Calculated properties

trigonal As2O8RbSb in No. 147 was studied in r²SCAN shifted to the HSE06 gap, where its refractive index at long wavelengths equals 1.69, its electronic permittivity equals 2.85, its refractive index at 589 nm equals 1.71, its birefringence at long wavelengths equals 0.052, its birefringence at 589 nm equals 0.057 and its Abbe number equals 41.
Within r²SCAN+rVV10 shifted to the HSE06 gap, monoclinic Cl4O2Rb2U in No. 12 is found to have a refractive index at long wavelengths of 1.73, an electronic permittivity of 2.98, a refractive index at 589 nm of 1.76, a birefringence at long wavelengths of 0.028, a birefringence at 589 nm of 0.046 and a Abbe number of 32.
Within r²SCAN shifted to the HSE06 gap, Tl2Mg(SeO4)2·6H2O in P21/c is found to have a refractive index at long wavelengths of 1.68, an electronic permittivity of 2.81, a refractive index at 589 nm of 1.70, a birefringence at long wavelengths of 0.007, a birefringence at 589 nm of 0.007 and a Abbe number of 39. In the lab, it shows a refractive index of 1.6337 (at 589 nm, middle principal value) and a size of the birefringence of 0.0154 (monoclinic Tutton's salt, single crystal, at 589 nm).
monoclinic CaI2N2Sr3 in No. 8 was studied in r²SCAN+rVV10 shifted to the HSE06 gap, where its refractive index at long wavelengths equals 2.22, its electronic permittivity equals 4.91, its refractive index at 589 nm equals 2.34, its birefringence at long wavelengths equals 0.057, its birefringence at 589 nm equals 0.068 and its Abbe number equals 12.